## SnPd6Mg in P4/mmm
r2SCAN results
bulk elastic modulus: 155 GPa

## CoFeMn6 in P4/mmm
r2SCAN results
bulk elastic modulus: 112 GPa

## Zn4Y3Sr in P4/mmm
r2SCAN results
bulk elastic modulus: 54 GPa

## Pd3S4 in Fd-3m
r2SCAN results
bulk elastic modulus: 114 GPa

## SnCu2La2 in P4/mbm
r2SCAN results
bulk elastic modulus: 63 GPa

## AgPt6Hf in P4/mmm
r2SCAN results
bulk elastic modulus: 232 GPa

## BaLi2GeSe4 in I-42m
r²SCAN+rVV10 results
bulk elastic modulus: 38 GPa

## Ir2Pt6BeSi3 in R3m
r2SCAN results
bulk elastic modulus: 239 GPa